Computed values

crystal	space group	functional	remark	result
rock-salt SrSe	Fm-3m	LDA	-	unit cell volume 229.6 Å³; number of formula units Z 4
AgIn<sub>6</sub>Sn<sub>3</sub>	P2<sub>1</sub>/m, #11	r2SCAN	-	unit-cell volume 528.8 Å³; number of atoms in the cell 20; volume per atom 26.44 Å³
CuSO<sub>4</sub>·H<sub>2</sub>O	P-1, #2	r²SCAN+U	-	conventional cell volume 176.0 Å³; number of formula units Z 2
InN<sub>5</sub>Zr<sub>3</sub>	P6<sub>3</sub>mc, #186	r2SCAN	-	unit cell volume (72 atoms) 990.0 Å³
EuLi<sub>2</sub>S<sub>4</sub>Si	I-42m, #121	r2SCAN	-	unit cell volume 320.5 Å³; number of atoms in the cell 16
HfTi2Zn3	P-3m1	r2SCAN	-	unit cell volume (Z = 1) 96.37 Å³
ZrNbGe	Pnma	r2SCAN	-	volume of the unit cell (12 atoms) 223.2 Å³
AgF<sub>4</sub>H<sub>2</sub>K	I422, #97	LDA	-	unit-cell volume (16 atoms) 177.0 Å³
ScNi2Si	P63/mmc	PET-OMat-S (machine-learned potential)	-	conventional cell volume (Z = 2) 110.6 Å³
rock-salt BrK	-	PBEsol	-	unit-cell volume 281.7 Å³; number of atoms in the cell 8
O<sub>4</sub>Sn<sub>2</sub>Ti	P4<sub>2</sub>/mbc, #135	r2SCAN	-	unit cell volume (28 atoms) 431.2 Å³
BeZnPb2As4	Ama2	r2SCAN	-	cell volume 799.0 Å³; number of atoms in the cell 32; volume per atom 24.97 Å³
ZrSn2O6	P-31m	PBEsol	-	volume of the unit cell 109.9 Å³; number of atoms in the cell 9
ClO<sub>5</sub>YZr<sub>2</sub>	P2<sub>1</sub>/c, #14	PBEsol	-	unit-cell volume 482.4 Å³; number of formula units Z 4
KLaRu<sub>2</sub>Se<sub>6</sub>	P4/mmm, #123	MACE-MPA-0 (machine-learned potential)	-	cell volume V (10 atoms) 237.3 Å³
Pd2Ga3	P-3m1	PET-OMat-S (machine-learned potential)	-	unit cell volume (5 atoms) 85.00 Å³
SiO2	I-4	non-SCC DFTB (tight binding)	doubtful	cell volume (Z = 8) 357.2 Å³
Li<sub>16</sub>Mn<sub>7</sub>O<sub>48</sub>Te<sub>8</sub>Ti	R3, #146	r²SCAN+U	-	unit cell volume (hexagonal axes, Z = 3) 2268 Å³
Li7TaS6	R3	MACE-MPA-0 (machine-learned potential)	-	volume of the conventional unit cell (hexagonal axes) 744.6 Å³; number of atoms in the cell 42; volume per atom 17.73 Å³
O<sub>5</sub>SbV	Amm2, #38	MACE-MPA-0 (machine-learned potential)	-	unit cell volume 183.7 Å³; number of formula units Z 2; volume per atom 13.12 Å³
Ge<sub>3</sub>Sn	P3m1, #156	LDA	-	unit cell volume 98.09 Å³; number of formula units Z 1
AsGa	R-3m, #166	GFN1-xTB (tight binding)	-	unit-cell volume (hexagonal axes, 12 atoms) 305.5 Å³; volume per atom 25.46 Å³
Co<sub>3</sub>Fe<sub>3</sub>Ge<sub>4</sub>Li	R3m, #160	PBE	-	volume of the conventional unit cell (hexagonal axes) 415.9 Å³; number of atoms in the cell 33; volume per atom 12.60 Å³
Cd<sub>4</sub>GeO<sub>8</sub>Si	P3m1, #156	SevenNet-l3i5 (machine-learned potential)	-	cell volume V (14 atoms) 198.7 Å³